{"compound": "Fe4B6O13", "space_group": "No. 9", "method": "r2SCAN+U", "net magnetic moment [μB per formula unit]": 0.00}
{"compound": "LaMoO4", "space_group": "C2/c", "method": "PBEsol+U", "remark": "other calculations of this phase find no net moment", "net magnetic moment [μB per formula unit]": 1.00}
{"compound": "K2NiRh3F12", "space_group": "No. 166", "method": "r2SCAN+U", "net magnetic moment [μB per formula unit]": 1.00}
{"compound": "MnAg3", "space_group": "Pm-3m", "method": "LDA+SOC", "remark": "not the ground state", "net magnetic moment [μB per formula unit]": 4.18}
{"compound": "SnSiMn6Ge4", "space_group": "P6/mmm", "method": "GGA-PBEsol", "remark": "another spin order may be lower", "net magnetic moment [μB per formula unit]": 10.91}
{"compound": "Ba2TeI2", "space_group": "No. 164", "method": "r2SCAN+rVV10", "net magnetic moment [μB per formula unit]": 0.00}
{"compound": "WSbAsO6", "space_group": "Amm2", "method": "HSE06 hybrid DFT", "net magnetic moment [μB per formula unit]": 0.00}
{"compound": "MnP-type WP", "space_group": "Pnma", "method": "HSE06 hybrid DFT", "net magnetic moment [μB per formula unit]": 0.00}
{"compound": "LaRu2Si2", "space_group": "No. 139", "method": "r2SCAN meta-GGA", "net magnetic moment [μB per formula unit]": 0.00}
{"compound": "antiperovskite Mn3CuN", "space_group": "No. 221", "method": "r2SCAN meta-GGA", "remark": "not the ground state", "net magnetic moment [μB per formula unit]": 10.70}
{"compound": "KRbNaHoF6", "space_group": "No. 131", "method": "r2SCAN meta-GGA", "remark": "another spin order may be lower", "net magnetic moment [μB per formula unit]": 4.0}
{"compound": "LiBaCu4V3O13", "space_group": "No. 11", "method": "r2SCAN+U", "net magnetic moment [μB per formula unit]": 0.00}
{"compound": "LaVO3", "space_group": "No. 221", "method": "DFT-LDA", "remark": "another spin order may be lower", "net magnetic moment [μB per formula unit]": 0.57}
{"compound": "CuNi3", "space_group": "Pm-3m", "method": "GGA-PBE", "remark": "doubtful", "net magnetic moment [μB per formula unit]": 1.57}
{"compound": "K2Na2W3MoO12", "space_group": "No. 38", "method": "r2SCAN+U", "net magnetic moment [μB per formula unit]": 2.57}
{"compound": "Ti3O2F", "space_group": "No. 123", "method": "r2SCAN meta-GGA", "net magnetic moment [μB per formula unit]": 0.00}
{"compound": "CuNi2O4", "space_group": "No. 65", "method": "r2SCAN meta-GGA", "net magnetic moment [μB per formula unit]": 0.00}
{"compound": "Zr2CoCu", "space_group": "No. 38", "method": "r2SCAN meta-GGA", "net magnetic moment [μB per formula unit]": 0.00}
{"compound": "Mg2GeS4", "space_group": "No. 62", "method": "r2SCAN meta-GGA", "net magnetic moment [μB per formula unit]": 0.00}
{"compound": "K2PdCl6", "space_group": "No. 225", "method": "HSE06 hybrid DFT", "net magnetic moment [μB per formula unit]": 0.00}
{"compound": "ZnGa2S4", "space_group": "Fd-3m", "method": "r2SCAN meta-GGA", "net magnetic moment [μB per formula unit]": 0.00}
{"compound": "CuCd2AlSe4", "space_group": "No. 82", "method": "r2SCAN+rVV10", "net magnetic moment [μB per formula unit]": 0.00}
{"compound": "MnCuZn6", "space_group": "No. 123", "method": "HSE06 hybrid DFT", "net magnetic moment [μB per formula unit]": 3.90}
{"compound": "Ni2CoPd", "space_group": "P4/mmm", "method": "r2SCAN meta-GGA", "net magnetic moment [μB per formula unit]": 3.72}
{"compound": "W3Os2SiC", "space_group": "No. 227", "method": "GGA-PBEsol", "net magnetic moment [μB per formula unit]": 0.00}
{"compound": "Ba3Pb2O7", "space_group": "No. 136", "method": "r2SCAN meta-GGA", "net magnetic moment [μB per formula unit]": 0.00}
{"compound": "rock-salt CrN", "method": "GGA-PBE", "remark": "not the ground state", "net magnetic moment [μB per formula unit]": 2.08}
{"compound": "Cu2BeSiSe4", "space_group": "No. 82", "method": "r2SCAN meta-GGA", "net magnetic moment [μB per formula unit]": 0.00}
{"compound": "Pt2CuSi2", "space_group": "No. 164", "method": "r2SCAN meta-GGA", "net magnetic moment [μB per formula unit]": 0.00}
{"compound": "Mn3Rh", "space_group": "No. 63", "method": "r2SCAN meta-GGA", "net magnetic moment [μB per formula unit]": 4.26}
{"compound": "CeTaSbO", "space_group": "P4/nmm", "method": "PBEsol+SOC", "remark": "another spin order may be lower", "net magnetic moment [μB per formula unit]": 0.57}
{"compound": "Cs2ZnS2", "space_group": "No. 72", "method": "r2SCAN meta-GGA", "net magnetic moment [μB per formula unit]": 0.00}